First-principles data

## AuCrO2 (P63/mmc)
HISS results
remark: not the ground state
magnetic moment: 3.0 μB/formula unit

## CaCo$_2$As$_2$ (#139)
GGA-PBEsol results
magnetic moment: 1.26 μB/formula unit

## Mg$_{23}$Zn$_8$ReTe$_{32}$ (#111)
r²SCAN+rVV10 results
magnetic moment: 0.00 μB/formula unit

## Cu2V2O7 (P-1)
r²SCAN+U+rVV10 results
remark: the magnetic order is undecided
magnetic moment: 0.00 μB/formula unit

## TaSbO$_4$ (#52)
HSE06+D3 results
magnetic moment: 0.00 μB/formula unit

## CoNi$_{12}$Cu$_3$ (#123)
r²SCAN results
remark: another spin order may be lower
magnetic moment: 9.12 μB/formula unit

## TiAlIr$_2$Co$_8$ (#115)
WC results
remark: another spin order may be lower
magnetic moment: 12.7 μB/formula unit

## MoBe12 (I4/mmm)
r²SCAN results
magnetic moment: 0.00 μB/formula unit